crystal  symmetry  method  result
AgZn₄Ga₅  C2/m  r2SCAN meta-GGA  Vzz at the Ag nucleus 4.71 ×10²¹ V/m²; silver electric field gradient (EFG) asymmetry parameter 0.91
La2MgPdO6  R-3  r2SCAN meta-GGA  Vzz at the La nucleus 10.8 ×10²¹ V/m²; lanthanum electric field gradient (EFG) asymmetry parameter 0.00; magnitude of the La quadrupole coupling constant 54.0 MHz; highest-frequency La NQR line 11.6 MHz; Vzz at the Mg nucleus 0.39 ×10²¹ V/m²; magnesium electric field gradient (EFG) asymmetry parameter 0.00
ScPt2Ge  Cmcm  r2SCAN meta-GGA  Vzz at the Sc nucleus 2.34 ×10²¹ V/m²; scandium electric field gradient (EFG) asymmetry parameter 0.15; magnitude of the Sc quadrupole coupling constant 12.4 MHz; highest-frequency Sc NQR line 2.66 MHz; Vzz at the Ge nucleus -4.86 ×10²¹ V/m²; germanium electric field gradient (EFG) asymmetry parameter 0.93
La₄GaC  Cmc2₁  r2SCAN meta-GGA  Vzz at the Ga nucleus 4.01 ×10²¹ V/m²; gallium electric field gradient (EFG) asymmetry parameter 0.59; magnitude of the Ga quadrupole coupling constant 16.6 MHz; highest-frequency Ga NQR line 8.75 MHz; Vzz at the C nucleus -0.37 ×10²¹ V/m²; carbon electric field gradient (EFG) asymmetry parameter 0.62
Ti₅Zn₂In  I4/mmm  r2SCAN meta-GGA  Vzz at the Zn nucleus -4.42 ×10²¹ V/m²; zinc electric field gradient (EFG) asymmetry parameter 0.00; magnitude of the Zn quadrupole coupling constant 13.0 MHz; highest-frequency Zn NQR line 3.91 MHz; Vzz at the In nucleus 2.40 ×10²¹ V/m²; indium electric field gradient (EFG) asymmetry parameter 0.00
Ca₃IrAg  Fmmm  r2SCAN meta-GGA  Vzz at the Ag nucleus 2.92 ×10²¹ V/m²
Ti2Pt3Cu3  R32  r2SCAN meta-GGA  Vzz at the Ti nucleus 3.43 ×10²¹ V/m²; titanium electric field gradient (EFG) asymmetry parameter 0.00; magnitude of the Ti quadrupole coupling constant 20.5 MHz; highest-frequency Ti NQR line 4.39 MHz; Vzz at the Cu nucleus -4.37 ×10²¹ V/m²; copper electric field gradient (EFG) asymmetry parameter 0.64
C₅HBrClN₃S  P2₁/c  r²SCAN+rVV10  Vzz at the Cl nucleus 34.6 ×10²¹ V/m²; chlorine electric field gradient (EFG) asymmetry parameter 0.18; magnitude of the Cl quadrupole coupling constant 68.4 MHz; highest-frequency Cl NQR line 34.4 MHz
Ti₂Mo₂C₃  C2/m  r2SCAN meta-GGA  Vzz at the Ti nucleus 2.27 ×10²¹ V/m²; titanium electric field gradient (EFG) asymmetry parameter 0.10; magnitude of the Ti quadrupole coupling constant 13.5 MHz; highest-frequency Ti NQR line 2.90 MHz; Vzz at the Mo nucleus -7.45 ×10²¹ V/m²; molybdenum electric field gradient (EFG) asymmetry parameter 0.10
Th₂OsAg  P2₁/m  r2SCAN meta-GGA  Vzz at the Ag nucleus 11.1 ×10²¹ V/m²; silver electric field gradient (EFG) asymmetry parameter 0.93
Ba₂TeSe  R-3m  r²SCAN+rVV10  Vzz at the Se nucleus -1.25 ×10²¹ V/m²; selenium electric field gradient (EFG) asymmetry parameter 0.00
YZnAl₂  Cmcm  r2SCAN meta-GGA  Vzz at the Zn nucleus -1.86 ×10²¹ V/m²; zinc electric field gradient (EFG) asymmetry parameter 0.81; magnitude of the Zn quadrupole coupling constant 5.49 MHz; highest-frequency Zn NQR line 1.50 MHz
Sr₂Ca₈Mg  C2/m  r2SCAN meta-GGA  Vzz at the Sr nucleus -1.23 ×10²¹ V/m²; strontium electric field gradient (EFG) asymmetry parameter 0.78; magnitude of the Sr quadrupole coupling constant 9.04 MHz; highest-frequency Sr NQR line 1.43 MHz
hambergite (Be₂(BO₃)(OH))  -  r2SCAN meta-GGA  Vzz at the H nucleus 3.73 ×10²¹ V/m²; hydrogen electric field gradient (EFG) asymmetry parameter 0.08; magnitude of the H quadrupole coupling constant 0.258 MHz; highest-frequency H NQR line 0.198 MHz; Vzz at the B nucleus 2.58 ×10²¹ V/m²; boron electric field gradient (EFG) asymmetry parameter 0.04
Sc₃Ag₄Ge₄  Immm  r2SCAN meta-GGA  Vzz at the Ag nucleus -2.93 ×10²¹ V/m²; silver electric field gradient (EFG) asymmetry parameter 0.28
YOAt  P4/nmm  r²SCAN+rVV10  Vzz at the Y nucleus 8.63 ×10²¹ V/m²; yttrium electric field gradient (EFG) asymmetry parameter 0.00; Vzz at the O nucleus 0.44 ×10²¹ V/m²; oxygen electric field gradient (EFG) asymmetry parameter 0.00; magnitude of the O quadrupole coupling constant 0.273 MHz; highest-frequency O NQR line 0.082 MHz
YScMgRu  P4mm  r2SCAN meta-GGA  Vzz at the Y nucleus -0.82 ×10²¹ V/m²; yttrium electric field gradient (EFG) asymmetry parameter 0.00; Vzz at the Sc nucleus 1.93 ×10²¹ V/m²; scandium electric field gradient (EFG) asymmetry parameter 0.00; magnitude of the Sc quadrupole coupling constant 10.3 MHz; highest-frequency Sc NQR line 2.20 MHz
CaPdPt₂B  P4/mmm  r2SCAN meta-GGA  Vzz at the Ca nucleus -1.56 ×10²¹ V/m²; calcium electric field gradient (EFG) asymmetry parameter 0.00; magnitude of the Ca quadrupole coupling constant 1.54 MHz; highest-frequency Ca NQR line 0.331 MHz; Vzz at the Pd nucleus -7.26 ×10²¹ V/m²; palladium electric field gradient (EFG) asymmetry parameter 0.00
Ca₅Pd  Pnma  r2SCAN meta-GGA  Vzz at the Pd nucleus 3.98 ×10²¹ V/m²; palladium electric field gradient (EFG) asymmetry parameter 0.94; magnitude of the Pd quadrupole coupling constant 63.5 MHz; highest-frequency Pd NQR line 17.0 MHz
Ca₂RhPtP₂  Pmc2₁  r2SCAN meta-GGA  Vzz at the Rh nucleus 7.37 ×10²¹ V/m²; rhodium electric field gradient (EFG) asymmetry parameter 0.96
RbRa2Fe2F9  P1  r²SCAN+U  Vzz at the Rb nucleus -0.84 ×10²¹ V/m²; rubidium electric field gradient (EFG) asymmetry parameter 0.04; magnitude of the Rb quadrupole coupling constant 2.72 MHz; highest-frequency Rb NQR line 1.36 MHz
MnGeSe3  P21/m  r²SCAN+rVV10  Vzz at the Mn nucleus 0.39 ×10²¹ V/m²; manganese electric field gradient (EFG) asymmetry parameter 0.20; magnitude of the Mn quadrupole coupling constant 3.10 MHz; highest-frequency Mn NQR line 0.923 MHz; Vzz at the Ge nucleus -1.51 ×10²¹ V/m²; germanium electric field gradient (EFG) asymmetry parameter 0.39
Eu₂GeMoO₈  I-4  r2SCAN meta-GGA  Vzz at the Ge nucleus 2.62 ×10²¹ V/m²; germanium electric field gradient (EFG) asymmetry parameter 0.00; magnitude of the Ge quadrupole coupling constant 12.4 MHz; highest-frequency Ge NQR line 2.07 MHz; Vzz at the Mo nucleus 10.6 ×10²¹ V/m²; molybdenum electric field gradient (EFG) asymmetry parameter 0.00
Ba₂Mg₆ZnAl  R-3m  r2SCAN meta-GGA  Vzz at the Al nucleus -0.24 ×10²¹ V/m²; aluminum electric field gradient (EFG) asymmetry parameter 0.00; magnitude of the Al quadrupole coupling constant 0.842 MHz; highest-frequency Al NQR line 0.253 MHz
C₁₇H₁₄NOP  P-1  r²SCAN+rVV10  Vzz at the N nucleus -3.76 ×10²¹ V/m²; nitrogen electric field gradient (EFG) asymmetry parameter 0.92; magnitude of the N quadrupole coupling constant 1.86 MHz; highest-frequency N NQR line 1.82 MHz
Ca₄Pd₃Zn  Pmm2  r2SCAN meta-GGA  Vzz at the Zn nucleus 4.87 ×10²¹ V/m²; zinc electric field gradient (EFG) asymmetry parameter 0.75; magnitude of the Zn quadrupole coupling constant 14.4 MHz; highest-frequency Zn NQR line 3.96 MHz
ScRh₂Sb₂  Pmmn  r2SCAN meta-GGA  Vzz at the Sc nucleus -0.05 ×10²¹ V/m²; scandium electric field gradient (EFG) asymmetry parameter 0.94; magnitude of the Sc quadrupole coupling constant 0.240 MHz; highest-frequency Sc NQR line 0.047 MHz
K₃GaF₆  R-3  r2SCAN meta-GGA  Vzz at the Ga nucleus 0.069 ×10²¹ V/m²; gallium electric field gradient (EFG) asymmetry parameter 0.00; magnitude of the Ga quadrupole coupling constant 0.283 MHz; highest-frequency Ga NQR line 0.142 MHz; Vzz at the F nucleus 7.82 ×10²¹ V/m²; fluorine electric field gradient (EFG) asymmetry parameter 0.10
C₂₄H₃₈Br₂NiO₂P₂  P-1  r²SCAN+rVV10  Vzz at the O nucleus 16.2 ×10²¹ V/m²; oxygen electric field gradient (EFG) asymmetry parameter 0.59; magnitude of the O quadrupole coupling constant 10.0 MHz; highest-frequency O NQR line 2.85 MHz; Vzz at the Br nucleus 40.3 ×10²¹ V/m²; bromine electric field gradient (EFG) asymmetry parameter 0.22
LiTlZnBr₄  P2₁/m  r²SCAN+rVV10  Vzz at the Zn nucleus -2.62 ×10²¹ V/m²; zinc electric field gradient (EFG) asymmetry parameter 0.64; magnitude of the Zn quadrupole coupling constant 7.74 MHz; highest-frequency Zn NQR line 2.17 MHz
YPt₇Sb₂  I4/mmm  r2SCAN meta-GGA  Vzz at the Y nucleus -1.37 ×10²¹ V/m²; yttrium electric field gradient (EFG) asymmetry parameter 0.00; Vzz at the Sb nucleus -1.59 ×10²¹ V/m²; antimony electric field gradient (EFG) asymmetry parameter 0.00; magnitude of the Sb quadrupole coupling constant 20.9 MHz; highest-frequency Sb NQR line 6.27 MHz
Na2AcInS4  Imma  r2SCAN meta-GGA  Vzz at the In nucleus 3.97 ×10²¹ V/m²; indium electric field gradient (EFG) asymmetry parameter 0.54; magnitude of the In quadrupole coupling constant 74.2 MHz; highest-frequency In NQR line 12.1 MHz; Vzz at the Ac nucleus -16.4 ×10²¹ V/m²; actinium electric field gradient (EFG) asymmetry parameter 0.60